Calculated properties

| Compound | Symmetry | Functional | Result |
|---|---|---|---|
| GeInSbSe<sub>4</sub> | I-4m2, no. 119 | PET-OMat-S (machine-learned potential) | unit-cell volume (Z = 2) 368.9 Å³; volume per atom 26.35 Å³ |
| Cs2LiYBr6 | Fm-3m | DFT-r2SCAN | unit-cell volume (Z = 4) 1357 Å³ |
| Rb2AgCuTe2 | #187 | PET-MAD-S 1.6 (machine-learned potential) | unit-cell volume 197.0 Å³; number of formula units Z 1; volume per atom 32.83 Å³ |
| Ti<sub>6</sub>NbV<sub>2</sub>Zn<sub>3</sub> | Cmmm, no. 65 | DFT-HSE06 | unit-cell volume (Z = 2) 380.3 Å³ |
| TaNb3S8 | P2/m | DFT-PBE | unit-cell volume 236.7 Å³; number of atoms in the cell 12 |
| Ag<sub>2</sub>HgGeS<sub>3</sub>Te | Cm, no. 8 | HSE12s | unit-cell volume 405.3 Å³; number of atoms in the cell 16 |
| Ti<sub>3</sub>NiSi<sub>4</sub> | Pm, no. 6 | DFT-PBEsol | unit-cell volume 110.0 Å³; number of atoms in the cell 8 |
| Ti<sub>5</sub>Mg<sub>3</sub> | Cmmm, no. 65 | DFT-HSE06 | unit-cell volume (Z = 2) 294.0 Å³; volume per atom 18.38 Å³ |
| Ta<sub>3</sub>In | Pm-3n, no. 223 | HSE12s | unit-cell volume (8 atoms) 148.8 Å³ |
| Nb<sub>6</sub>V<sub>5</sub>Ni | Immm, no. 71 | SevenNet-0 (machine-learned potential) | unit-cell volume 374.8 Å³; number of formula units Z 2 |
| PrPtSn | P-62m | DFT-r2SCAN | unit-cell volume (Z = 3) 210.3 Å³ |
| La<sub>4</sub>NbSe<sub>2</sub>S | Fmmm, no. 69 | DFT-r2SCAN | unit-cell volume (64 atoms) 1809 Å³ |